Computed values

r²SCAN+rVV10 with HSE06 band edges predicts that a Th-site vacancy (V(Th)) in thorium nitride iodide in No. 129 (under the most favorable growth conditions for the defect) has a defect formation energy at the valence band maximum (q = +2) of 3.63 eV, a defect formation energy at the valence band maximum (q = +1) of 4.95 eV, a defect formation energy at the valence band maximum (q = 0) of 6.82 eV, a defect formation energy at the valence band maximum (q = -1) of 8.92 eV, a defect formation energy at the valence band maximum (q = -2) of 10.77 eV and a defect formation energy at the valence band maximum (q = -4) of 13.23 eV.